DFT results

OFR2 run on intermetallic HfMnRhNi in F-43m finished: unit-cell volume = 234.0 Å³, number of atoms in the cell = 16, volume per atom = 14.63 Å³
DFT-r2SCAN run on B2 YZn in Pm-3m finished: cell volume = 45.14 Å³, number of atoms in the cell = 2, volume per atom = 22.57 Å³